DFT results

We ran r2SCAN+rVV10 on tetragonal CdSnP2(110) covered by tetragonal InGaP2(100) [zincblende (110)] and found that its interfacial work of separation is 1.74 J m-2, its minimum film–substrate interatomic distance is 2.35 Å and its interface dipole is 0.19 eV.

We ran r2SCAN+rVV10 on double perovskite Ca3WO6(001) covered by full-Heusler Co2MnGe(100) (remark: this method failed a lab check: work of separation) and found that its interfacial work of separation is 1.57 J m-2.

We ran r2SCAN+rVV10 on tetragonal BAsO4(100) covered by half-Heusler NdPdBi(100) and found that its interfacial work of separation is 1.09 J m-2, its shortest distance across the interface is 2.32 Å and its interface dipole is -1.72 eV.

When P213 ZrOS(110) on P63/mmc WSe2(0001) is calculated with r2SCAN+rVV10, the interfacial work of separation is 0.290 J m-2, the shortest distance across the interface is 3.17 Å and the interface dipole is 0.198 eV.